{"formula": "Sn2PtS4Se2", "sg": "C2/m, No. 12", "xc": "r2SCAN+D3(BJ)", "unit cell volume (Z = 2) [Å³]": 410.6}
{"formula": "ZnSnSe", "sg": "P3m1", "xc": "MS-PBEl", "volume of the unit cell (Z = 1) [Å³]": 67.22, "volume per atom [Å³]": 22.41}
{"formula": "Sc5Sb3", "sg": "P63/mcm, No. 193", "xc": "r2SCAN", "unit cell volume [Å³]": 365.9, "number of atoms in the cell": 16, "volume per atom [Å³]": 22.87}
{"formula": "Ca2N", "sg": "R-3m, No. 166", "xc": "LAK", "unit cell volume (hexagonal axes) [Å³]": 218.8, "number of atoms in the cell": 9}